Calculated properties

- MgSi (#2): r2SCAN meta-GGA lightness (L*) 77, colour parameter a* -2, CIELAB b* -3, colour coordinate C* (CIELAB) 3
- Mg3Rh5P2 (#127): r2SCAN meta-GGA lightness (L*) 78, colour parameter a* 0.00, CIELAB b* 8, colour coordinate C* (CIELAB) 8
- Y4CTe2S (#10): r2SCAN meta-GGA lightness (L*) 62, colour parameter a* 0.00, CIELAB b* 5, colour coordinate C* (CIELAB) 5
- Ca5Mg4Ag (#123): r2SCAN meta-GGA lightness (L*) 80, colour parameter a* 2, CIELAB b* 0.00, colour coordinate C* (CIELAB) 2
- CoSbTe (Pmn21): r2SCAN meta-GGA lightness (L*) 77, colour parameter a* 0.00, CIELAB b* -1, colour coordinate C* (CIELAB) 1
- La2TiRh4As3 (#115): r2SCAN meta-GGA lightness (L*) 74, colour parameter a* 0.00, CIELAB b* 0.00, colour coordinate C* (CIELAB) 0.00
- Ni5Ga2Ge (#139): r2SCAN meta-GGA lightness (L*) 81, colour parameter a* 0.00, CIELAB b* 11, colour coordinate C* (CIELAB) 11
- La2PtSe (#166): r2SCAN+rVV10 lightness (L*) 49, colour parameter a* 7, CIELAB b* -13, colour coordinate C* (CIELAB) 15
- CaLa3N4 (#221): r2SCAN meta-GGA lightness (L*) 49, colour parameter a* 3, CIELAB b* 3, colour coordinate C* (CIELAB) 4
- Ag2CuSbSe4 (#121): r2SCAN+rVV10 lightness (L*) 57, colour parameter a* -1, CIELAB b* -11, colour coordinate C* (CIELAB) 11
- Sr3InGaSn2 (#44): r2SCAN meta-GGA lightness (L*) 74, colour parameter a* -2, CIELAB b* -3, colour coordinate C* (CIELAB) 4
- Fe3NiAl4 (#123): r2SCAN meta-GGA lightness (L*) 77, colour parameter a* 3, CIELAB b* 4, colour coordinate C* (CIELAB) 5
- LaPt2AlSi (#129): r2SCAN meta-GGA lightness (L*) 74, colour parameter a* 1, CIELAB b* 9, colour coordinate C* (CIELAB) 9
- Sc3N2 (#166): r2SCAN meta-GGA lightness (L*) 62, colour parameter a* 4, CIELAB b* 16, colour coordinate C* (CIELAB) 17
- Sc4TeSe2 (#63): r2SCAN meta-GGA lightness (L*) 76, colour parameter a* -2, CIELAB b* 15, colour coordinate C* (CIELAB) 15
- YNiGa3Ge (#107): r2SCAN meta-GGA lightness (L*) 82, colour parameter a* -2, CIELAB b* 3, colour coordinate C* (CIELAB) 4
- ZrNiIn2 (#63): r2SCAN meta-GGA lightness (L*) 75, colour parameter a* 2, CIELAB b* 3, colour coordinate C* (CIELAB) 3
- Mn2GaN (#12): r2SCAN meta-GGA lightness (L*) 79, colour parameter a* 1, CIELAB b* 4, colour coordinate C* (CIELAB) 4
- Sr4Pd3Sn (#25): r2SCAN meta-GGA lightness (L*) 73, colour parameter a* -1, CIELAB b* 3, colour coordinate C* (CIELAB) 3
- Rh6Ga5 (#71): r2SCAN meta-GGA lightness (L*) 75, colour parameter a* 2, CIELAB b* 2, colour coordinate C* (CIELAB) 3
- Sr3N2 (R-3): r2SCAN meta-GGA lightness (L*) 57, colour parameter a* 1, CIELAB b* -2, colour coordinate C* (CIELAB) 2
- TiTaS4 (#12): r2SCAN+rVV10 lightness (L*) 68, colour parameter a* -4, CIELAB b* 16, colour coordinate C* (CIELAB) 16
- BaPb2Sb2 (#166): r2SCAN+rVV10 lightness (L*) 77, colour parameter a* 0.00, CIELAB b* -6, colour coordinate C* (CIELAB) 6
- SrCaY2 (P4mm): r2SCAN meta-GGA lightness (L*) 81, colour parameter a* 1, CIELAB b* 4, colour coordinate C* (CIELAB) 4
- Sc2TiGaN (#123): r2SCAN meta-GGA lightness (L*) 77, colour parameter a* -3, CIELAB b* -1, colour coordinate C* (CIELAB) 3
- SrY3Co (#221): r2SCAN meta-GGA lightness (L*) 77, colour parameter a* 7, CIELAB b* -4, colour coordinate C* (CIELAB) 7
- Zr2SnP (#160): r2SCAN meta-GGA lightness (L*) 76, colour parameter a* -2, CIELAB b* 1, colour coordinate C* (CIELAB) 2
- TaPd2Pt (#119): r2SCAN meta-GGA lightness (L*) 77, colour parameter a* 1, CIELAB b* -2, colour coordinate C* (CIELAB) 3
- Hf2CrAl (P4/mmm): r2SCAN meta-GGA lightness (L*) 78, colour parameter a* 1, CIELAB b* -4, colour coordinate C* (CIELAB) 4
- Ca2PdPt4Ga3 (#115): r2SCAN meta-GGA lightness (L*) 79, colour parameter a* 1, CIELAB b* 4, colour coordinate C* (CIELAB) 4
- Ir2CuInB (#123): r2SCAN meta-GGA lightness (L*) 72, colour parameter a* -1, CIELAB b* 5, colour coordinate C* (CIELAB) 5
- Sc2Zn3Ga4 (#64): r2SCAN meta-GGA lightness (L*) 82, colour parameter a* 1, CIELAB b* 2, colour coordinate C* (CIELAB) 3